DFT results

According to r2SCAN+rVV10, Fm-3m Cu(110) on Pm-3m Ca3SnO(110) (remark: this method failed a lab check: work of separation) has a W$_{sep}$ of 1.92 J/m2.